formula; symmetry; system; theory; thickness needed to block 193 nm light to OD 3 [nm]; film refractive index at 193 nm; k_film(193 nm)
Mn2Pd4AlSn; R-3m; gap: HSE06; r2SCAN, with independent particles; 65; 1.60; 1.68